We ran r2SCAN+rVV10 on Nb2SiTe4 (P-1) and found that its conduction-band effective mass is 0.43 m0.
We ran r²SCAN on tricalcium silicate (Ca₃SiO₅) (P4̄3m) and found that its conduction-band effective mass is 0.45 m0.
When Ba4P3 (Pbam) is calculated with r2SCAN+rVV10, the conduction-band effective mass is 0.85 m0.
When Mo₂TmSbO₉ (C2/c) is calculated with r²SCAN, the conduction-band effective mass is 2.70 m0.
We ran r²SCAN on thallium lanthanum chromium oxide (TlLaCr₂O₈) (P4/nnc) and found that its conduction-band effective mass is 3.30 m0.
We ran HSE06 on strontium lead sulfide (Sr₂PbS₄) (P2₁/m) and found that its conduction-band effective mass is 0.47 m0.
We ran mBJ on Mg₄N₂HF (Imma) and found that its conduction-band effective mass is 0.81 m0.
We ran r2SCAN+U on yttrium vanadium oxide (YVO₃) (Imma) and found that its conduction-band effective mass is 4.20 m0.
When La2S2Se (Immm) is calculated with GGA-PBEsol, the conduction-band effective mass is 0.70 m0.
We ran r2SCAN+D3(BJ) on In₃TlH₄S₄ (P1) and found that its conduction-band effective mass is 0.33 m0.
We ran r2SCAN+rVV10 on barium indium selenide (Ba₃In₂Se₆) (C2/c) and found that its conduction-band effective mass is 0.27 m0.
We ran r²SCAN on MgCdSn2O6 (R3) and found that its conduction-band effective mass is 0.26 m0.
We ran r²SCAN on strontium scandium plutonium oxide (SrScPuO₆) (P3̄1c) and found that its conduction-band effective mass is 21.00 m0.
When BaSr2O3 (P-3m1) is calculated with LDA (VWN), the conduction-band effective mass is 0.53 m0.
When Dion–Jacobson Ta₃Ba₂CsO₁₀ is calculated with r²SCAN, the conduction-band effective mass is 0.45 m0.
When gadolinium bismuth oxide (Gd₃BiO₃) (C2/m) is calculated with r²SCAN, the conduction-band effective mass is 2.60 m0.
When C₈H₈OS₂ (P1̄) is calculated with rVV10 (remark: doubtful), the conduction-band effective mass is 4.03 m0.
We ran GGA-PBEsol on magnesium cadmium zinc telluride (Mg₂CdZnTe₄) (I4̄) and found that its conduction-band effective mass is 0.13 m0.
We ran r²SCAN on Y₃SbO₃ (C2/m) and found that its conduction-band effective mass is 3.00 m0.
When CaGe₃S₄ (Cmcm) is calculated with r²SCAN, the conduction-band effective mass is 0.25 m0.
When Nb2Ir2GaBi (I-42d) is calculated with r²SCAN, the conduction-band effective mass is 0.33 m0.
When C₁₇H₁₄N₂O₂ (P1̄) is calculated with r2SCAN+rVV10, the conduction-band effective mass is 13.00 m0.
We ran r²SCAN on silver cadmium zinc fluoride (Ag₂CdZnF₈) (P1̄) and found that its conduction-band effective mass is 5.40 m0.
When tellurium trioxide (TeO₃) (Ama2) is calculated with r2SCAN+D3(BJ), the conduction-band effective mass is 0.47 m0.
We ran r2SCAN+rVV10 on As₂Te₂S (R3̄m) and found that its conduction-band effective mass is 0.14 m0.
We ran r2SCAN+U on barium iron titanium oxide (BaFe₄Ti₂O₁₁) (C2/c) and found that its conduction-band effective mass is 3.30 m0.
When Cd₂Pb₂SSe₃ (Cm) (1.5 GPa) is calculated with GLLB-SC (remark: doubtful), the conduction-band effective mass is 0.22 m0.
When PbCd3Te4 (R3m) is calculated with LAK, the conduction-band effective mass is 0.19 m0.
When hexagonal perovskite Ru₂LaBa₃O₉ is calculated with r²SCAN, the conduction-band effective mass is 2.20 m0.
When NaEu(SeO4)2 (P-1) is calculated with r²SCAN, the conduction-band effective mass is 33.00 m0.
When gallium aluminum nitride (Ga₅AlN₆) (C222) is calculated with GGA-PBEsol, the conduction-band effective mass is 0.19 m0.
When cerium lutetium oxide (CeLuO₃) (Pnma) is calculated with r2SCAN+U, the conduction-band effective mass is 11.00 m0.